DFT results

According to B1WC, KTlO2 (space group No. 194) has a calculated band gap of 2.05 eV.
At the HSE06 level, SrCu2Ga (space group No. 12) shows a calculated band gap of 0.00 eV.